Computed values

Q: What does r²SCAN+rVV10 give for PbPtSe [Pca21, #29]?
A: The G is 50 GPa and the Young's modulus E is 130 GPa.

Q: What does r²SCAN+rVV10 give for C12H12F3NO3S [P1, #1]?
A: The G is 5.4 GPa, the Young's modulus E is 14.3 GPa, the negative ratio of transverse to axial strain is 0.32, the D_calc is 1.70 g/cm3, the bulk modulus of elasticity is 12.6 GPa and the A_U is 1.8.

Task: estimate the r²SCAN+rVV10 result for CdIn4P4Se [R3m, #160].
Answer: G 29.0 GPa, Young's modulus E 76.0 GPa, negative ratio of transverse to axial strain 0.31, D_calc 4.94 g/cm3, bulk modulus of elasticity 67.0 GPa and A_U 0.80

Task: estimate the r²SCAN+rVV10 result for Mg3Sb2As2O6F6 [Fmm2, #42].
Answer: G 40 GPa and Young's modulus E 102 GPa

Task: estimate the r²SCAN result for half-Heusler TaIrSn.
Answer: G 83.8 GPa, Young's modulus E 220 GPa, negative ratio of transverse to axial strain 0.31, D_calc 13.8 g/cm3, bulk modulus of elasticity 198 GPa and A_U 0.04

Q: What does r²SCAN give for Nb12IrSn3 [Pmmm, #47]?
A: The G is 74.8 GPa, the Young's modulus E is 198 GPa, the negative ratio of transverse to axial strain is 0.32, the D_calc is 9.48 g/cm3, the bulk modulus of elasticity is 184 GPa and the A_U is 0.42.

Task: estimate the r²SCAN result for CsZnAmSe2S [Cmcm].
Answer: G 17 GPa and Young's modulus E 42 GPa

Q: What does r²SCAN give for Ca2Rh3PtSn4 [P-4m2]?
A: The G is 22.1 GPa, the Young's modulus E is 62.1 GPa, the negative ratio of transverse to axial strain is 0.40, the D_calc is 8.22 g/cm3, the bulk modulus of elasticity is 102 GPa and the A_U is 0.49.

Q: What does PBEsol give for MgGa2SiN4 [I-42m]?
A: The G is 102 GPa and the Young's modulus E is 260 GPa.

Q: What does r²SCAN give for ZrNiAl [P-62c, #190]?
A: The G is 75.3 GPa, the Young's modulus E is 193 GPa, the negative ratio of transverse to axial strain is 0.28, the D_calc is 6.18 g/cm3, the bulk modulus of elasticity is 148 GPa and the A_U is 1.0.

Task: estimate the r²SCAN result for KYb(CO3)2 [C2/c, #15].
Answer: G 27.5 GPa, Young's modulus E 72.1 GPa, negative ratio of transverse to axial strain 0.31, D_calc 4.35 g/cm3, bulk modulus of elasticity 59.6 GPa and A_U 3.6

Q: What does r²SCAN+U give for CaFeMoO4 [Pmc21, #26]?
A: The G is 85 GPa and the Young's modulus E is 220 GPa.

Q: What does r²SCAN+U give for LiGe2VO6 [P21/c]?
A: The G is 60.3 GPa, the Young's modulus E is 152 GPa, the negative ratio of transverse to axial strain is 0.26, the D_calc is 4.49 g/cm3, the bulk modulus of elasticity is 103 GPa and the A_U is 0.18.

Q: What does r²SCAN+rVV10 give for Ba2Mn2P2O [P63/mmc]?
A: The G is 36 GPa and the Young's modulus E is 90 GPa.

Measurements on Cu6Hg3Sb4S12 (R3) find a density of 5.88 g/cm³ (gruzdevite, calculated from X-ray cell).
Q: What does r²SCAN give for gruzdevite (Cu6Hg3Sb4S12)?
A: The G is 24.1 GPa, the Young's modulus E is 63.6 GPa, the negative ratio of transverse to axial strain is 0.32, the D_calc is 5.66 g/cm3, the bulk modulus of elasticity is 58.5 GPa and the A_U is 0.76.

Q: What does r²SCAN give for BaAl(BO3)F2 (barium aluminum borate difluoride) [P-62c, #190]?
A: The G is 43 GPa and the Young's modulus E is 109 GPa.

Task: estimate the r²SCAN result for TiVRh6 [P4/mmm, #123].
Answer: G 157 GPa, Young's modulus E 394 GPa, negative ratio of transverse to axial strain 0.25, D_calc 10.9 g/cm3, bulk modulus of elasticity 266 GPa and A_U 0.39

Q: What does r²SCAN give for Eu5Rh2 [C2/c, #15]?
A: The G is 15.8 GPa, the Young's modulus E is 41.3 GPa, the negative ratio of transverse to axial strain is 0.30, the D_calc is 7.78 g/cm3, the bulk modulus of elasticity is 34.8 GPa and the A_U is 0.31.

Q: What does r²SCAN give for Ir5Zn2AlB2 [P4/mbm, #127]?
A: The G is 111 GPa, the Young's modulus E is 292 GPa, the negative ratio of transverse to axial strain is 0.31, the D_calc is 15 g/cm3, the bulk modulus of elasticity is 254 GPa and the A_U is 0.21.

Q: What does r²SCAN give for Pr5Sn3 [I4/mcm, #140]?
A: The G is 21.5 GPa, the Young's modulus E is 56.7 GPa, the negative ratio of transverse to axial strain is 0.32, the D_calc is 6.90 g/cm3, the bulk modulus of elasticity is 49.9 GPa and the A_U is 1.5.

Task: estimate the r²SCAN result for PdPt2Ga6 [P-3m1, #164].
Answer: G 21.5 GPa, Young's modulus E 61.1 GPa, negative ratio of transverse to axial strain 0.42, D_calc 9.72 g/cm3, bulk modulus of elasticity 126 GPa and A_U 0.71

Q: What does r²SCAN give for RuIr2Ga3 [Cmmm, #65]?
A: The G is 102 GPa, the Young's modulus E is 269 GPa, the negative ratio of transverse to axial strain is 0.32, the D_calc is 14.1 g/cm3, the bulk modulus of elasticity is 243 GPa and the A_U is 0.04.

Task: estimate the r²SCAN result for ordered In0.5Ga1.5O3 [P-1, #2].
Answer: G 70 GPa and Young's modulus E 184 GPa

Task: estimate the r²SCAN result for La2AgAu3Al4 [P-4m2].
Answer: G 41.5 GPa, Young's modulus E 109 GPa, negative ratio of transverse to axial strain 0.32, D_calc 8.63 g/cm3, bulk modulus of elasticity 99.5 GPa and A_U 0.38